Simulation summary

At the HSE06 level, CB electrons in ZnSnP14 (space group Pnma) shows a Seebeck coefficient at 600 K (doping 1e+18 per cm³) of -693 μV/K, a Seebeck coefficient at 600 K (doping 1e+19 per cm³) of -495 μV/K, a Seebeck coefficient at 600 K (doping 1e+20 per cm³) of -297 μV/K and a Seebeck coefficient at 600 K (doping 1e+21 per cm³) of -110 μV/K.
At the r2SCAN level, PdAl4Si (space group R-3m) shows a plasma frequency of 5.82 eV, a rms Fermi velocity of 8.81 ×10⁵ m/s, a resistivity times mean free path of 13.6 ×10⁻¹⁶ Ω m², a lowest plasma frequency of 3.86 eV, a highest plasma frequency of 6.59 eV and a resistivity times mean free path along best axis of 10.9 ×10⁻¹⁶ Ω m².
At the HSE06 level, Ca2OF2 (space group P-3m1) shows a formation energy of -3.6 eV/atom.
According to vdW-DF-cx, RhZn6 (space group C2/c) has a formation energy of -0.2 eV/atom.